## Ga3Mg9Ba (C2/m)
r2SCAN results
shortest Mg–Ga distance: 2.86 Å
NN Mg–Mg separation: 2.96 Å
shortest Ba–Mg distance: 3.56 Å

## Pr6Fe13Sb (I4/mcm)
r2SCAN results
NN Fe–Fe separation: 2.44 Å
shortest Pr–Fe distance: 3.07 Å
shortest Pr–Sb distance: 3.40 Å

## Ac6WO12 (R-3)
r2SCAN results
shortest W–O distance: 1.96 Å
shortest Ac–O distance: 2.42 Å

## SnAuCa (F-43m)
r2SCAN results
shortest Au–Sn distance: 2.94 Å
shortest Ca–Au distance: 2.94 Å

## SnNa2RbF8 (P2/m)
r2SCAN results
NN F–F separation: 1.95 Å
shortest Sn–F distance: 1.97 Å
shortest Na–F distance: 2.24 Å
shortest Rb–F distance: 2.79 Å

## TiY4O4Se4 (C2/m)
r2SCAN results
shortest Ti–O distance: 1.90 Å
shortest Y–O distance: 2.22 Å
shortest Ti–Se distance: 2.63 Å
shortest Y–Se distance: 3.02 Å

## CuY3Se2 (C2/m)
r2SCAN results
shortest Y–Cu distance: 2.82 Å
shortest Y–Se distance: 2.88 Å

## Zr5TaSi4 (P4/m)
r2SCAN results
NN Si–Si separation: 2.44 Å
shortest Zr–Si distance: 2.73 Å
shortest Ta–Si distance: 2.75 Å